Computed values

Calculations on GeTa4C4Sn (I-4) with DFT-r2SCAN yield a unit cell volume (20 atoms) of 322.4 Å³.
Calculations on KCdCl3 (#166) with vdW-DF3-opt2 yield a unit cell volume (hexagonal axes, Z = 6) of 896.7 Å³.
Calculations on Ga2AlSb3 (#44) with DFT-PBEsol yield a unit cell volume (12 atoms) of 345.8 Å³.
With DFT-r2SCAN, we obtain for PtSc6O12 (#148) a conventional cell volume (hexagonal axes) of 646.4 Å³ and a number of formula units Z of 3.